{"compound": "MgNi2Al", "space_group": "P4/mmm", "method": "RPA@r²SCAN", "ΔEf [eV/atom]": -0.4}